Computed values

* cubic FeTe (F-43m, no. 216): SevenNet-0 (machine-learned potential) (remark: not the ground state) relative total energy (P63/mmc phase taken as zero) 249.0 meV/atom